With r2SCAN, we obtain for MgSb2Zr6 (space group #189) a mean Mg Bader volume of 6.5 Å³, a mean Zr Bader volume of 22.1 Å³ and a mean Sb Bader volume of 31.9 Å³. Calculations on CeSbTe (space group #62) with r2SCAN+rVV10 yield a mean Ce Bader volume of 21.5 Å³, a mean Sb Bader volume of 30.8 Å³ and a mean Te Bader volume of 37.6 Å³. Calculations on PtRu5V6 (space group #71) with r2SCAN yield a mean V Bader volume of 9.5 Å³, a mean Ru Bader volume of 17.5 Å³ and a mean Pt Bader volume of 19.3 Å³. With r2SCAN+rVV10, we obtain for AgPaPb2S5 (space group #36) a mean Ag Bader volume of 20.3 Å³, a mean Pb Bader volume of 25.1 Å³, a mean Pa Bader volume of 18.6 Å³ and a mean S Bader volume of 26.8 Å³. With r2SCAN, we obtain for Ta2Co3Si (space group P63/mmc) a mean Ta Bader volume of 13.5 Å³, a mean Co Bader volume of 11.9 Å³ and a mean Si Bader volume of 12.3 Å³. Calculations on CuTeF6 (space group Cc) with r2SCAN+U yield a mean Cu Bader volume of 10.9 Å³, a mean Te Bader volume of 14.5 Å³ and a mean F Bader volume of 14.9 Å³. With r2SCAN, we obtain for CuInSSe (space group #9) a mean Cu Bader volume of 14.9 Å³, a mean In Bader volume of 20.0 Å³, a mean Se Bader volume of 30.2 Å³ and a mean S Bader volume of 26.2 Å³. Calculations on GaMn2O4 (space group #91) with r2SCAN+U yield a mean Mn Bader volume of 9.9 Å³, a mean Ga Bader volume of 7.1 Å³ and a mean O Bader volume of 12.5 Å³.